Computed values

- CsMn(SeO4)2 (C2/m): r2SCAN + SOC orbital magnetic moment of manganese with spins along [1 0 0.32] -0.028 Bohr magnetons
- tetragonal Y2Co2B2CN (No. 99): r2SCAN + SOC μ_orb of Co (spins ∥ c) 0.025 Bohr magnetons, m_L(Co) with spins along the a direction 0.049 Bohr magnetons
- cubic MnFeCoSb (No. 216): r2SCAN + SOC m_L(Mn) with spins along the a direction 0.016 Bohr magnetons, m_L(Fe) with spins along the a direction -0.009 Bohr magnetons, m_L(Co) with spins along the a direction 0.031 Bohr magnetons
- tetragonal ScCrRh4Ga2 (No. 123): r2SCAN + SOC μ_orb of Rh (spins ∥ c) 0.010 Bohr magnetons, m_L(Rh) with spins along the a direction 0.003 Bohr magnetons
- trigonal Ca2NiMnO6 (No. 149): r2SCAN + SOC μ_orb of Ni (spins ∥ c) 0.006 Bohr magnetons, μ_orb of Mn (spins ∥ c) -0.010 Bohr magnetons, orbital moment μ_L of Ni with magnetisation parallel to [1 −1 0] -0.003 Bohr magnetons
- hexagonal Rb2MnF6: r2SCAN + SOC μ_orb of Mn (spins ∥ c) -0.017 Bohr magnetons, m_L(Mn) with spins along the a direction -0.017 Bohr magnetons
- tetragonal Ta2NbFe3 (No. 123): r2SCAN + SOC m_L(Nb) with spins along the a direction -0.009 Bohr magnetons
- tetragonal MnPd4 (No. 87): r2SCAN + SOC μ_orb of Pd (spins ∥ c) 0.002 Bohr magnetons, m_L(Pd) with spins along the a direction -0.001 Bohr magnetons
- Hg2Ru2O7 (Fd-3m): r2SCAN + SOC μ_orb of Hg (spins ∥ c) 0.004 Bohr magnetons, orbital moment μ_L of Hg with magnetisation parallel to [110] 0.002 Bohr magnetons
- tetragonal Fe2Pt9Cu (No. 123): r2SCAN + SOC μ_orb of Cu (spins ∥ c) 0.013 Bohr magnetons
- tetragonal MnNiRh14 (No. 123): r2SCAN + SOC μ_orb of Ni (spins ∥ c) 0.063 Bohr magnetons, m_L(Ni) with spins along the a direction 0.056 Bohr magnetons
- rhombohedral Sr2CoIr (No. 160): r2SCAN + SOC μ_orb of Co (spins ∥ c) 0.107 Bohr magnetons, m_L(Co) with spins along the a direction 0.066 Bohr magnetons
- tetragonal MgVCo2 (No. 123): r2SCAN + SOC μ_orb of Co (spins ∥ c) 0.038 Bohr magnetons
- Ni2Rh (Immm): r2SCAN + SOC Ni orbital moment for magnetization along the b axis 0.057 Bohr magnetons, μ_orb of Ni (spins ∥ c) 0.051 Bohr magnetons
- CoIn2Sn (Cmcm): r2SCAN + SOC m_L(Co) with spins along the a direction 0.041 Bohr magnetons, Co orbital moment for magnetization along the b axis 0.031 Bohr magnetons
- cubic Sr3GeN (No. 221): r2SCAN + SOC m_L(Ge) with spins along the a direction 0.008 Bohr magnetons
- tetragonal Pt2VAl (No. 123): r2SCAN + SOC μ_orb of V (spins ∥ c) -0.014 Bohr magnetons, m_L(V) with spins along the a direction 0.034 Bohr magnetons
- Mn4CuGaC2 (P-6m2): r2SCAN + SOC μ_orb of Cu (spins ∥ c) 0.013 Bohr magnetons, m_L(Cu) with spins along the a direction 0.013 Bohr magnetons
- orthorhombic CrMnCoGa (No. 44): r2SCAN + SOC Co orbital moment for magnetization along the b axis 0.044 Bohr magnetons, m_L(Co) with spins along the a direction 0.050 Bohr magnetons
- monoclinic Fe3NiAs4 (No. 6): r2SCAN + SOC Ni orbital moment for magnetization along the b axis -0.008 Bohr magnetons
- hexagonal Mo2MnFe3 (No. 194): r2SCAN + SOC μ_orb of Mo (spins ∥ c) -0.005 Bohr magnetons, m_L(Mo) with spins along the a direction -0.004 Bohr magnetons, m_L(Fe) with spins along the a direction 0.047 Bohr magnetons
- tetragonal CoPd9Pt2 (No. 123): r2SCAN + SOC μ_orb of Co (spins ∥ c) 0.082 Bohr magnetons, m_L(Co) with spins along the a direction 0.080 Bohr magnetons
- tetragonal CoRh2Ir (No. 119): r2SCAN + SOC μ_orb of Co (spins ∥ c) 0.083 Bohr magnetons, orbital moment μ_L of Co with magnetisation parallel to [110] 0.094 Bohr magnetons
- cubic ScZrCoCu (No. 216): r2SCAN + SOC m_L(Sc) with spins along the a direction -0.006 Bohr magnetons, m_L(Zr) with spins along the a direction -0.003 Bohr magnetons, m_L(Co) with spins along the a direction 0.051 Bohr magnetons
- monoclinic Y2CrCoSi2C (No. 8): r2SCAN + SOC Cr orbital moment for magnetization along the b axis -0.008 Bohr magnetons
- tetragonal Ti3MoCo2 (No. 123): r2SCAN + SOC μ_orb of Co (spins ∥ c) 0.042 Bohr magnetons, m_L(Co) with spins along the a direction 0.040 Bohr magnetons
- tetragonal ZrFePt2 (No. 123): r2SCAN + SOC m_L(Pt) with spins along the a direction 0.018 Bohr magnetons
- inverse Heusler Fe2RuSi: r2SCAN + SOC m_L(Ru) with spins along the a direction 0.002 Bohr magnetons
- Y2Co3Ru (R-3m): r2SCAN + SOC μ_orb of Co (spins ∥ c) 0.087 Bohr magnetons, m_L(Co) with spins along the a direction 0.091 Bohr magnetons
- trigonal Eu2H3I (No. 164): r2SCAN + SOC m_L(Eu) with spins along the a direction -0.055 Bohr magnetons
- RbGeVBr6 (P312): r2SCAN + SOC μ_orb of V (spins ∥ c) -0.062 Bohr magnetons, orbital moment μ_L of V with magnetisation parallel to [1 −1 0] -0.059 Bohr magnetons, orbital moment μ_L of Br with magnetisation parallel to [1 −1 0] 0.005 Bohr magnetons
- cubic V6FeCo (No. 200): r2SCAN + SOC m_L(Fe) with spins along the a direction 0.026 Bohr magnetons